Simulation summary

* ZrPd12Al3 (P4/mmm): DFT-r2SCAN E_above_hull 32 meV/atom, E_coh 4.78 eV atom⁻¹, DOS at the Fermi level 0.62 per eV per atom, band value of the electronic specific heat coefficient 23.4 mJ/(mol K²), ρ_calc 10.1 g/cm3
* monoclinic FeCr2S4 (iron thiochromite) (C2/m), (001) biaxial strain, ε = -1.6%: PBEsol+DMFT electronic specific heat coefficient Cel/T 17.416 mJ/(mol K²)
* Hf3FeNi12 (P4/mmm): DFT-r2SCAN E_above_hull 36 meV/atom, E_coh 5.35 eV atom⁻¹, DOS at the Fermi level 0.25 per eV per atom, band value of the electronic specific heat coefficient 9.4 mJ/(mol K²), ρ_calc 11.05 g/cm3, formation energy E_f calculated with spin–orbit coupling (SOC) -0.377 eV atom⁻¹
* alpha-Ta5Si3 (I4/mcm): DFT-r2SCAN heat capacity at constant volume (50 K) 45.6 J/(mol K), heat capacity at constant volume (100 K) 106.4 J/(mol K), heat capacity at constant volume (200 K) 160.0 J/(mol K), heat capacity at constant volume (298 K) 179.2 J/(mol K), heat capacity at constant volume (600 K) 194.4 J/(mol K), heat capacity at constant volume (1000 K) 197.6 J/(mol K); vs experiment: heat capacity 181.34 J/(mol K) (298.15 K)
* orthorhombic InGaS2 (Pmn21): PET-OMAD-S (machine-learned potential) frequency of the lowest Γ-point optical mode (negative values denote imaginary frequencies) 47.21 cm⁻¹, average linear thermal expansion coefficient at 300 K 5.366 ×10⁻⁶ K⁻¹, overall Grueneisen parameter (T = 300 K) 0.186, Cp(300 K) 91.92 J/(mol K), entropy at 298.15 K 131.24 J/(mol K)
* Sc2Pt9Ag (P4/mmm): DFT-r2SCAN E_above_hull 22 meV/atom, E_coh 5.91 eV atom⁻¹, DOS at the Fermi level 0.89 per eV per atom, band value of the electronic specific heat coefficient 25.1 mJ/(mol K²), ρ_calc 17.19 g/cm3, formation energy E_f calculated with spin–orbit coupling (SOC) -0.714 eV atom⁻¹
* trigonal PtCuZn (P3m1): DFT-r2SCAN E_above_hull 86 meV/atom, E_coh 4.03 eV atom⁻¹, DOS at the Fermi level 0.24 per eV per atom, band value of the electronic specific heat coefficient 1.71 mJ/(mol K²), ρ_calc 13.38 g/cm3, formation energy E_f calculated with spin–orbit coupling (SOC) -0.329 eV atom⁻¹
* monoclinic Mn3Sb(PO4)4 (Cm): r2SCAN+U E_above_hull 69 meV/atom, DOS at the Fermi level 0.12 per eV per atom, band value of the electronic specific heat coefficient 7.0 mJ/(mol K²), ρ_calc 3.79 g/cm3
* LiNi2P2 (I4/mmm), +3% biaxial strain in the (001) plane: PBEsol+DMFT electronic specific heat coefficient Cel/T 7.300 mJ/(mol K²)
* PtCo2Ge4 (R-3m): PBEsol+DMFT electronic specific heat coefficient Cel/T 9.128 mJ/(mol K²)
* ErZrSb (I4/mmm): DFT-r2SCAN E_above_hull 0.0 meV/atom, DOS at the Fermi level 0.94 per eV per atom, band value of the electronic specific heat coefficient 6.66 mJ/(mol K²), ρ_calc 8.47 g/cm3, total magnetic moment μ_tot excluding 4f electrons 0.21 μB per formula unit, formation energy E_f calculated with spin–orbit coupling (SOC) -0.906 eV atom⁻¹
* La4AgAuN (Cmcm): DFT-r2SCAN E_above_hull 67 meV/atom, E_coh 4.57 eV atom⁻¹, DOS at the Fermi level 0.94 per eV per atom, band value of the electronic specific heat coefficient 15.47 mJ/(mol K²), ρ_calc 7.45 g/cm3, formation energy E_f calculated with spin–orbit coupling (SOC) -0.757 eV atom⁻¹
* tetragonal ZrTiSi(100) slab (P4/nmm), 3.8 Å thick: PBEsol+DMFT electronic specific heat coefficient Cel/T 14.493 mJ/(mol K²)
* Ba2PdBi5 (I4mm): r2SCAN+rVV10 E_above_hull 112 meV/atom, E_coh 3.28 eV atom⁻¹, DOS at the Fermi level 0.40 per eV per atom, band value of the electronic specific heat coefficient 7.44 mJ/(mol K²), ρ_calc 8.68 g/cm3, formation energy E_f calculated with spin–orbit coupling (SOC) -0.590 eV atom⁻¹
* monoclinic Ta3TiCu6Ga2 (Cm): PBEsol+DMFT electronic specific heat coefficient Cel/T 32.76 mJ/(mol K²)
* orthorhombic Ti3Fe (Cmcm): DFT-r2SCAN E_above_hull 98 meV/atom, E_coh 4.70 eV atom⁻¹, DOS at the Fermi level 1.12 per eV per atom, band value of the electronic specific heat coefficient 10.56 mJ/(mol K²), ρ_calc 5.30 g/cm3